DFT results

Within r²SCAN, Zn₂Co₂₁Mn₁₅ (space group P-1, #2) is found to have a conventional cell volume (38 atoms) of 445.0 Å³ and a volume per atom of 11.71 Å³. Within PBEsol, Fe₂BaP₂ (space group I4/mmm, #139) is found to have a volume of the conventional unit cell (10 atoms) of 171.6 Å³. AcAs (space group Fm-3m, #225) was studied in r²SCANh, where its unit cell volume (8 atoms) equals 267.5 Å³. CePO4 (space group P21/c) was studied in B3LYP, where its volume of the unit cell equals 311.5 Å³ and its number of formula units Z equals 4.